Calculated properties

bilayer with MoxW1−xTe2 (x = 0.5) on top of MoSe2
functional: HSE06 with r2SCAN's spin-orbit shift
calculated lower sheet's gap: 1.79 eV
calculated upper sheet's gap: 1.29 eV

bilayer with phosphorene on top of MgPSe3
functional: HSE06 with r2SCAN's spin-orbit shift
calculated lower sheet's gap: 3.039 eV
calculated upper sheet's gap: 1.554 eV

PtTe2 on MoSe2
functional: HSE06 with r2SCAN's spin-orbit shift
calculated lower sheet's gap: 1.79 eV
calculated upper sheet's gap: 0.646 eV

bilayer with MoxW1−xS2 (x = 0.75) on top of WTe2
functional: HSE06 with r2SCAN's spin-orbit shift
calculated lower sheet's gap: 1.139 eV
calculated upper sheet's gap: 2.064 eV